Simulation summary

- NiIr2Se4 [Fd-3m]: r2SCAN net moment per formula unit 0.00 μB
- Ba2TiRuO6 [P4/mmm, tetragonal]: LDA net moment per formula unit 0.14 μB
- BaIr2P2 [I4/mmm]: r²SCAN+rVV10 net moment per formula unit 0.00 μB
- CrF2 [P21/c]: revPBE (remark: in its own antiferromagnetic order) net moment per formula unit 0.00 μB
- half-Heusler ScPtBi: r²SCAN+rVV10 net moment per formula unit 0.00 μB
- YFeGeSi [Cmcm, orthorhombic]: r2SCAN net moment per formula unit 0.00 μB
- half-Heusler ThPtSn: r2SCAN net moment per formula unit 0.00 μB
- TiSi31C32 [P-43m, cubic]: HSE06 net moment per formula unit 0.00 μB
- YBiCoS5 [Pmn21, orthorhombic]: r²SCAN+rVV10 net moment per formula unit 0.00 μB
- Ba3SnO5 [I4/mcm, tetragonal]: HSEsol net moment per formula unit 0.00 μB
- SrMnGe [P4/nmm]: WC (remark: other calculations of this phase find no net moment) net moment per formula unit 2.16 μB
- Cr8AgO13 [R-3, rhombohedral]: r2SCAN (remark: another spin order may be lower) net moment per formula unit 22.99 μB